1. Cmcm KCuO2(110) on C2/c Bi2Se3O10(110): r²SCAN+rVV10 work of separation 0.40 J/m², d_min (film–substrate) 1.81 angstrom, interface dipole (ID) -1.82 eV
2. TiN(100) on Cr2AlC(0001), fit 2: r²SCAN+rVV10 work of separation 2.86 J/m², d_min (film–substrate) 2.05 angstrom, work function difference (TiN minus Cr2AlC) -1.93 eV
3. Nb2O5(100) on Ca3BN3(110): r²SCAN+rVV10 work of separation 1.75 J/m², d_min (film–substrate) 1.92 angstrom, interface dipole (ID) 2.98 eV
4. ZnSnAs2(110) on CuInSe2(110): r²SCAN+rVV10 work of separation 1.33 J/m², closest approach of atoms across the junction 2.34 angstrom, interfacial dipole step Δ_dip -0.08 eV